Cl5In2MgNa in Cmc2_1 by r²SCAN+rVV10 → field gradient Vzz (Na) 0.92 ×10²¹ V/m², field gradient's asymmetry (Na) 0.82, quadrupole coupling size (Na) 2.31 MHz, highest NQR line (Na) 1.28 MHz, field gradient Vzz (Mg) -0.42 ×10²¹ V/m², field gradient's asymmetry (Mg) 0.20